DFT results

Within r²SCAN with HSE06 band edges, CaSi/BAs(110) (remark: this method failed a lab check: a barrier's change between two contacts on one III–V crystal; this method failed a lab check: a barrier's change between two nitrides or other such compounds on Si or Ge) is found to have an electron barrier height of 1.57 eV and a hole barrier height of 0.19 eV.
Within r²SCAN+rVV10 with HSE06 band edges, a film of I4/mmm Mn₂Au(001) on Pnnm OsSb₂(101) (remark: this method failed a lab check: a barrier's change between two metals on one substrate) is found to have an electron barrier height of 0.78 eV and a hole barrier height of 0.10 eV.
Within r²SCAN with hybrid band edges, amorphous Si0.8Nd0.2O1.9 on 4H-SiC (remark: a learned potential made the glass; this method failed a lab check: barrier for electrons; 4f levels left out) is found to have a conduction-band edge of Si₀.₈Nd₀.₂O₁.₉ above that of 4H-SiC of 2.437 eV.
Ag/AlSb(110) was studied in r²SCAN with HSE06 band edges (remark: this method failed a lab check: a barrier's change between two contacts on one III–V crystal; this method failed a lab check: a barrier's change between two nitrides or other such compounds on Si or Ge), where its electron barrier height equals 0.96 eV and its hole barrier height equals 0.61 eV.
Within r²SCAN+rVV10 with HSE06 band edges, a film of Pbcn W₂C(101) on F4̄3m ScPtSb(110) (remark: this method failed a lab check: a barrier's change between two metals on one substrate) is found to have an electron barrier height of 0.797 eV and a hole barrier height of -0.0204 eV.
Er/CdTe(110) was studied in r²SCAN with HSE06 band edges (remark: this method failed a lab check: a barrier's change between two contacts on one III–V crystal; this method failed a lab check: a barrier's change between two nitrides or other such compounds on Si or Ge; 4f levels left out), where its electron barrier height equals -0.13 eV and its hole barrier height equals 1.38 eV.
Au2Ga on BeTe(001) was studied in r²SCAN with HSE06 band edges (remark: this method failed its lab check), where its electron barrier height equals 1.69 eV and its hole barrier height equals 0.72 eV.
Within r²SCAN with HSE06 band edges, ZrCo2 on ZnO(10-10) (remark: this method failed its lab check) is found to have an electron barrier height of -0.21 eV and a hole barrier height of 2.71 eV.
Within r²SCAN with HSE06 band edges, Lu/BeTe(001) (remark: this method failed a lab check: a barrier's change between two contacts on one III–V crystal; this method failed a lab check: a barrier's change between two nitrides or other such compounds on Si or Ge) is found to have an electron barrier height of 0.896 eV and a hole barrier height of 1.51 eV.
Within r²SCAN with HSE06 band edges, Ta₂Si/Si(111), with Te segregated at the interface (remark: this method failed its lab check) is found to have an electron barrier height of 0.36 eV and a hole barrier height of 0.76 eV.
Within r²SCAN+rVV10 with HSE06 band edges, a film of P6/mmm TaB₂(101̄2) on I4̄2d CuPN₂(101) (remark: this method failed a lab check: a barrier's change between two metals on one substrate) is found to have an electron barrier height of 1.91 eV and a hole barrier height of 1.38 eV.
a film of P6₃/m Nb₃S₄(112̄0) on P4/nmm BaHI(001) was studied in r²SCAN+rVV10 with HSE06 band edges (remark: this method failed a lab check: a barrier's change between two metals on one substrate), where its electron barrier height equals 1.56 eV and its hole barrier height equals 1.93 eV.
Within r²SCAN+rVV10 with HSE06 band edges, a film of I4/mcm Hf₂Si(101) on F4̄3m AlSb(110) (remark: this method failed a lab check: a barrier's change between two metals on one substrate) is found to have an electron barrier height of 0.884 eV and a hole barrier height of 0.671 eV.
Within r²SCAN+rVV10 with HSE06 band edges, a film of I4/mcm TiSb₂(112) on P6₃mc AlN(0001)B, coincidence cell 4 (remark: this method failed a lab check: a barrier's change between two metals on one substrate) is found to have an electron barrier height of 2.54 eV and a hole barrier height of 3.11 eV.
Within r²SCAN+rVV10 with HSE06 band edges, a film of P2₁/c Pt₅Se₄(001) on Pnma LaInO₃(100) (remark: this method failed a lab check: a barrier's change between two metals on one substrate) is found to have an electron barrier height of 2.06 eV and a hole barrier height of 2.29 eV.
a film of Pm3̄m ScPd₃(100) on Pmc2₁ InGaN₂(100) [wurtzite (11-20)] was studied in r²SCAN+rVV10 with HSE06 band edges (remark: this method failed a lab check: a barrier's change between two metals on one substrate), where its electron barrier height equals 0.38 eV and its hole barrier height equals 1.21 eV.
Within r²SCAN+rVV10 with HSE06 band edges, a film of P6₃/mcm Ta₅N₆(101̄2) on P3̄1m CaSb₂O₆(101̄1) (remark: this method failed a lab check: a barrier's change between two metals on one substrate) is found to have an electron barrier height of 0.291 eV and a hole barrier height of 4.51 eV.
VRh₃/AlN(0001) was studied in r²SCAN with HSE06 band edges (remark: this method failed its lab check), where its electron barrier height equals 3.18 eV and its hole barrier height equals 2.43 eV.
Within r²SCAN with HSE06 band edges, Sb/CdSe(0001) (remark: this method failed a lab check: a barrier's change between two contacts on one III–V crystal; this method failed a lab check: a barrier's change between two nitrides or other such compounds on Si or Ge) is found to have an electron barrier height of -0.57 eV and a hole barrier height of 1.98 eV.
NiAs/InGaP₂(110) was studied in r²SCAN with HSE06 band edges (remark: this method failed a lab check: a barrier's change between two contacts on one III–V crystal; this method failed a lab check: a barrier's change between two nitrides or other such compounds on Si or Ge), where its electron barrier height equals 0.84 eV and its hole barrier height equals 0.89 eV.
Within r²SCAN with HSE06 band edges, PdSi/GaAs(100) (remark: this method failed a lab check: a barrier's change between two contacts on one III–V crystal; this method failed a lab check: a barrier's change between two nitrides or other such compounds on Si or Ge) is found to have an electron barrier height of 0.73 eV and a hole barrier height of 0.49 eV.
Within r²SCAN+rVV10 with HSE06 band edges, a film of Fm3̄m NbN(100) on Fmmm Rb₂P₃(011) (remark: this method failed a lab check: a barrier's change between two metals on one substrate) is found to have an electron barrier height of 0.793 eV and a hole barrier height of 0.563 eV.
HfAl3 on 6H-SiC(0001) was studied in r²SCAN with HSE06 band edges (remark: this method failed its lab check), where its electron barrier height equals 0.78 eV and its hole barrier height equals 2.13 eV.
P-62m TaN(11-20) on F-43m ScNiBi(100) was studied in r²SCAN+rVV10 with HSE06 band edges (remark: this method failed a lab check: a barrier's change between two metals on one substrate), where its electron barrier height equals 0.37 eV.
Within r²SCAN+rVV10 with HSE06 band edges, a film of Pm3̄m TbMg(110) on Cmc2₁ Si₂N₂O(110) (remark: this method failed a lab check: a barrier's change between two metals on one substrate; 4f levels left out) is found to have an electron barrier height of 2.61 eV and a hole barrier height of 4.04 eV.
Within r²SCAN with HSE06 band edges, Cr/BAs(001) (remark: this method failed a lab check: a barrier's change between two contacts on one III–V crystal; this method failed a lab check: a barrier's change between two nitrides or other such compounds on Si or Ge) is found to have an electron barrier height of 0.92 eV and a hole barrier height of 0.84 eV.
Within r²SCAN with HSE06 band edges, ScSi/BeTe(001) (remark: this method failed a lab check: a barrier's change between two contacts on one III–V crystal; this method failed a lab check: a barrier's change between two nitrides or other such compounds on Si or Ge) is found to have an electron barrier height of 1.37 eV and a hole barrier height of 1.04 eV.
Within r²SCAN+rVV10 with HSE06 band edges, a film of Fm3̄m Pt(111) on P6₃/mmc InSe(0001) (remark: this method failed a lab check: a barrier's change between two metals on one substrate) is found to have an electron barrier height of 0.14 eV and a hole barrier height of 0.98 eV.
a film of Immm Nb₃B₄(001) on P2/c InTaO₄(010) was studied in r²SCAN+rVV10 with HSE06 band edges (remark: this method failed a lab check: a barrier's change between two metals on one substrate), where its electron barrier height equals 0.75 eV and its hole barrier height equals 4.60 eV.
a film of Cmcm Hf₃AlN(001) on P6₃/mmc ScAl₃C₃(0001) was studied in r²SCAN+rVV10 with HSE06 band edges (remark: this method failed a lab check: a barrier's change between two metals on one substrate), where its electron barrier height equals 0.246 eV and its hole barrier height equals 0.484 eV.
Within r²SCAN+rVV10 with HSE06 band edges, a film of Fm3̄m YP(100) on Fm3̄m CaS(100), coincidence cell 2 (remark: this method failed a lab check: a barrier's change between two metals on one substrate) is found to have an electron barrier height of 1.67 eV and a hole barrier height of 1.72 eV.
TaGe₂/ZnO(101̄0) was studied in r²SCAN with HSE06 band edges (remark: this method failed its lab check), where its electron barrier height equals -0.03 eV and its hole barrier height equals 2.53 eV.